Computed values

[r²SCAN with the coupling to phonons] AuCu3-type ThSn3 (Pm-3m, cubic): r2SCAN Sommerfeld coefficient = 11.93 mJ/(mol K²)
[r²SCAN with the coupling to phonons] ScZrMo2C4 (P-3m1): r2SCAN Sommerfeld coefficient = 13.59 mJ/(mol K²)
[r²SCAN with the coupling to phonons] La3Pt4Zn4 (Immm, orthorhombic): r2SCAN Sommerfeld coefficient = 18.13 mJ/(mol K²)
[r²SCAN with the coupling to phonons] TiRuIrIn (P42/mmc, tetragonal): r2SCAN Sommerfeld coefficient = 1.63 mJ/(mol K²)